DFT results

crystal & space group & system & method & remark & result \\
\hline
SnGa3In3 & R-3 & - & r2SCAN & - & DOS at the Fermi level 0.36 per eV per atom \\
ZrTiGe & I4/mmm & - & MACE-MPA-0 (machine-learned potential) & - & frequency of the lowest Γ-point optical mode (negative values denote imaginary frequencies) 101.5 cm⁻¹ \\
MnMgBaF7 & P2_1/c & (010) surface, F termination above F (out of 3 F), 2 F (out of 3 F) and Mg, from the bulk band edges & HSE06 & - & conduction band minimum below the vacuum level 5.79 eV \\
Pd2Gd2O5 & P4_2/m & temp. 600 K & r2SCAN & - & third-order force as a percentage of the second-order force for classical thermal displacements 22; percentage share of four-phonon interactions in the scattering of heat-conducting phonons 12; wave-like tunneling share of κL in percent 13 \\
Zn2MnGe & P4/mmm & - & r²SCAN + spin-orbit coupling & - & MAE per unit volume 0.16 MJ/m³; magnetic anisotropy ΔE 0.057 meV per magnetic atom \\
Al2Ni6Dy3 & Im-3m & neutral Ni vacancy (V_Ni), μ_Ni at the Ni-rich limit & r2SCAN & - & energy of formation with atoms fixed at their unrelaxed positions 1.94 eV; change in total magnetic moment excluding 4f moments 0.0 Bohr magnetons \\
tetragonal Ga2AsP(100) [zincblende (110)] with a hexagonal ZrNi3(10-10) overlayer & - & - & r²SCAN+rVV10 & this method failed a lab check: work of separation & work of separation W_sep 2.75 J m⁻² \\
ordered Ga0.5Al0.5 & C2/m & - & r2SCAN & - & unsigned quadrupole coupling constant (QCC) of Al 2.29 MHz; highest nuclear quadrupole resonance frequency of aluminum 0.666 MHz \\
W2VO8 & C2/m & (110) surface & r²SCAN+rVV10 & perhaps lowered by a distortion & surface formation energy 0.43 J m⁻² \\
T2-Al2MgC2 & - & - & r²SCAN shifted to the HSE06 gap & - & static refractive index n(0) 2.63; ε_inf 6.91; refractive index n (λ = 589 nm) 2.76; zero-frequency electronic birefringence Δn(0) 0.196; birefringence at a wavelength of 589 nm 0.251; threshold energy for direct absorption of 1 per micrometer 3.84 eV \\
HfIrCoIn & F-43m & - & r2SCAN & doubtful: it includes the strain energy of another functional's geometry & E_f -0.59 eV per atom \\
PuMg3N4 & P2/c & - & r²SCAN shifted to the HSE06 gap & - & calculated onset energy in excess of the band gap Eg 0.25 eV; threshold energy for direct absorption of 10 per micrometer 1.82 eV; absorption coefficient at 589 nm from direct transitions 6.8 per μm; ideal solar cell efficiency for a 0.5 μm thick absorber with direct absorption only 22.5 % \\
Co3MnP4 & Pm & - & r2SCAN & - & EFG Vzz (Mn) -3.08 ×10²¹ V/m²; manganese electric field gradient (EFG) asymmetry parameter 0.68; unsigned quadrupole coupling constant (QCC) of Mn 24.6 MHz; highest nuclear quadrupole resonance frequency of manganese 6.86 MHz \\
SnSr6O8 & Fm-3m & Sr vacancy (V_Sr) & r²SCAN with HSE06 band edges & - & number of unpaired electrons in the +2 charge state 2; number of unpaired electrons in the +1 charge state 1; number of unpaired electrons in the 0 charge state 0.00; number of unpaired electrons in the -1 charge state 1; number of unpaired electrons in the -2 charge state 0.00 \\
tetragonal SnO2(101) with a zircon-type HfSiO4(110) overlayer & - & - & r²SCAN+rVV10 & - & work of separation W_sep 1.78 J m⁻²; shortest nearest-neighbor distance across the interface 1.76 Å; interfacial dipole energy 0.534 eV \\
ZrHfSc2As4 & P2/m & - & r2SCAN & - & E_f -1.41 eV per atom \\